Simulation summary

rVV10 gives Ti3HfCN3 [P4/mmm] a unit-cell volume (Z = 1) of 84.63 Å³.

DFT (PBEsol) predicts that CuS4Zn [No. 14] has a unit-cell volume (Z = 2) of 195.2 Å³.

r2SCAN meta-GGA predicts that V6NiSn [Pm-3] has a unit-cell volume (8 atoms) of 110.8 Å³.

r2SCAN+rVV10 predicts that Cu2FeGaTe4 [No. 115] has a unit-cell volume of 201.4 Å³ and a number of formula units Z of 1.

MACE-MPA-0+D3(BJ) (machine-learned potential) gives Mo2SSe2Te [No. 156] a unit-cell volume of 123.3 Å³ and a number of atoms in the cell of 6.

rev-vdW-DF2 predicts that GeTi2Zn [No. 139] has a unit-cell volume (8 atoms) of 121.8 Å³.

DFT (PBEsol) gives Bi3Cd3S2Sc3Se [No. 8] a unit-cell volume (24 atoms) of 736.7 Å³.

DFT (PBEsol) gives LaNaO6Zr2 [No. 44] a unit-cell volume of 266.9 Å³ and a number of formula units Z of 2.

r2SCAN meta-GGA predicts that C2MnW [No. 194] (remark: doubtful: a missing or small moment may come from starting with too little spin, or none) has a unit-cell volume of 74.36 Å³ and a number of atoms in the cell of 8.

r2SCAN meta-GGA predicts that CuHf2Nb [No. 123] has a unit-cell volume (4 atoms) of 73.36 Å³.

B3LYP gives cubic F2Sr [No. 225] a unit-cell volume (Z = 4) of 200.5 Å³.

r2SCAN meta-GGA predicts that ordered Hf0.5Ti0.5O2 [No. 141] has a unit-cell volume of 289.5 Å³ and a number of atoms in the cell of 24.

r2SCAN+rVV10 predicts that AgCd2InS4 [No. 31] has a unit-cell volume of 394.7 Å³, a number of atoms in the cell of 16 and a volume per atom of 24.67 Å³.

DFT (PBEsol) gives B1 BrLi a unit-cell volume (8 atoms) of 158.3 Å³ and a volume per atom of 19.79 Å³.

DFT (PBEsol) gives BMo2Sn [No. 194] a unit-cell volume (8 atoms) of 117.8 Å³ and a volume per atom of 14.73 Å³.

r2SCAN+U predicts that K2Ba4Ni5TeO18 [P-3m1] has a unit-cell volume (Z = 1) of 409.5 Å³.

r2SCAN meta-GGA predicts that MnSi2Zr3 [No. 62] has a unit-cell volume of 432.0 Å³, a number of atoms in the cell of 24 and a volume per atom of 18.00 Å³.

PBE+D3(BJ) gives AlCuH4 [No. 65] a unit-cell volume of 95.17 Å³, a number of formula units Z of 2 and a volume per atom of 7.931 Å³.

DFT (PBE) predicts that antiperovskite Ca3OSn has a unit-cell volume (5 atoms) of 113.5 Å³.

PET-MAD-S 1.6 (machine-learned potential) predicts that As2Ba2LiPt [No. 38] has a unit-cell volume (Z = 2) of 315.2 Å³.

SevenNet-0 (machine-learned potential) gives GaInO6Sc2 [No. 146] a unit-cell volume (hexagonal axes) of 353.4 Å³ and a number of formula units Z of 3.

r2SCAN meta-GGA gives CHfNNb [No. 156] a unit-cell volume (Z = 1) of 45.81 Å³ and a volume per atom of 11.45 Å³.

r2SCAN meta-GGA predicts that AuInSr2 [No. 123] has a unit-cell volume of 122.0 Å³, a number of atoms in the cell of 4 and a volume per atom of 30.50 Å³.

DFT-LDA gives HfMo3N4 [No. 187] a unit-cell volume of 80.16 Å³ and a number of formula units Z of 1.

r2SCAN+D3(BJ)-ATM gives MoSe4W [No. 59] a unit-cell volume of 249.5 Å³, a number of formula units Z of 2 and a volume per atom of 20.80 Å³.

MEAM (force field) gives hcp Ir a unit-cell volume (2 atoms) of 28.33 Å³.

HSE06+D3 predicts that Hf2S7SeSn2 [No. 156] has a unit-cell volume of 281.8 Å³ and a number of formula units Z of 1.

SevenNet-l3i5 (machine-learned potential) gives Re [No. 223] a unit-cell volume of 122.2 Å³, a number of atoms in the cell of 8 and a volume per atom of 15.27 Å³.

r2SCAN meta-GGA predicts that IrPt2Zn4 [No. 65] has a unit-cell volume of 212.8 Å³ and a number of atoms in the cell of 14.

DFT (PBEsol) gives B2InNSb2 [No. 8] a unit-cell volume of 208.6 Å³, a number of atoms in the cell of 12 and a volume per atom of 17.38 Å³.

r2SCAN meta-GGA predicts that O9Pb3TiZr2 [No. 65] has a unit-cell volume (30 atoms) of 413.2 Å³.

CHGNet 0.3.0 (machine-learned potential) gives YNi2B2C [I4/mmm] a unit-cell volume of 130.3 Å³ and a number of atoms in the cell of 12.